Computed values

Within r²SCAN+rVV10, Cs2CaPaSe4 in P2/m is found to have a largest sphere-integrated spin magnetisation of 0.98 μ_B.